DFT results

DFT (r2SCAN) run on ordered Sr₀.₅Ba₀.₅O (I4₁/amd) finished: calculated density = 5.531 g/cm3, ⟨dNN⟩ = 2.590 angstrom, a-axis lattice constant = 5.362 angstrom, unit-cell edge length c = 10.73 angstrom, avg. NN distance at the Ba site (6 neighbors) = 2.725 angstrom
DFT (r2SCAN) run on Pb₂TiBiSe₆ (R3̄) finished: calculated density = 6.653 g/cm3, ⟨dNN⟩ = 2.691 angstrom, a-axis lattice constant = 7.324 angstrom, unit-cell edge length c = 18.46 angstrom, avg. NN distance at the Pb site (6 neighbors) = 3.020 angstrom
DFT (r2SCAN) run on α-Ga2O3 (R-3c) finished: calculated density = 6.46 g/cm3, E_compound − E_competing phases = 18 meV/atom, atomisation energy per atom = 4.91 eV/atom [observed: density 6.44 g/cm³ (α, X-ray density); Ga2O3 (C2/m): cohesive energy 4.94 eV per atom (heats of formation)]
DFT (r2SCAN) run on AlGe₄ (R3̄m) finished: calculated density = 4.71 g/cm3, E_compound − E_competing phases = 244 meV/atom, atomisation energy per atom = 3.58 eV/atom, DOS at the Fermi level = 0.35 per eV per atom
r²SCAN+U run on Sr2MnHfO6 (I4/m) finished: calculated density = 6.83 g/cm3, E_compound − E_competing phases = -2 meV/atom
DFT (r2SCAN) run on C15 CaNi₂ finished: calculated density = 5.83 g/cm3, E_compound − E_competing phases = -4 meV/atom, atomisation energy per atom = 3.91 eV/atom, DOS at the Fermi level = 0.73 per eV per atom
DFT (r2SCAN) run on PdF₃ (Pnma) finished: calculated density = 5.08 g/cm3
DFT (r2SCAN) run on spinel ZnFe₂O₄ finished: calculated density = 5.36 g/cm3, E_compound − E_competing phases = 30 meV/atom, atomisation energy per atom = 4.81 eV/atom [observed: density 5200 kg/m³, or 5.2 g/cm³ (spinel)]
r²SCAN+rVV10 run on amorphous Sn34In31Zn30Hf5 oxide (remark: a learned potential made the glass) finished: mass density (ρ) = 6.683 g/cm3, Young's modulus E = 118.159 GPa, average cation CN = 5.416, average bond length = 2.086 angstrom, formation energy per atom (E_form) = -1.844 eV/atom
r²SCAN+rVV10 run on glassy Ge₁₁Sb₄₃Se₂₅Te₂₁ (remark: a learned potential made the glass) finished: mass density (ρ) = 5.60 g/cm3
DFT (r2SCAN) run on ordered Ni₃Si₀.₅Ge₀.₅ (R3̄m), 2 + 2 superlattice finished: calculated density = 8.765 g/cm3, ⟨dNN⟩ = 2.448 angstrom, a-axis lattice constant = 4.952 angstrom, unit-cell edge length c = 24.25 angstrom, mean separation ⟨d⟩ between silicon and its 12 closest neighbors = 2.461 angstrom, mean separation ⟨d⟩ between germanium and its 12 closest neighbors = 2.490 angstrom
DFT (r2SCAN) run on ZrCrAs2 (P-3m1) finished: calculated density = 6.48 g/cm3, E_compound − E_competing phases = 15 meV/atom, atomisation energy per atom = 4.57 eV/atom, DOS at the Fermi level = 0.38 per eV per atom